Simulation summary

| Crystal | Symmetry | Method | Result |
|---|---|---|---|
| Sr2Co2O5 | Amm2 | DFT-HSE06 | unit cell volume (Z = 4) 473.8 Å³ |
| zinc-blende CSn | - | DFT-PBEsol | unit cell volume 127.5 Å³; number of atoms in the cell 8 |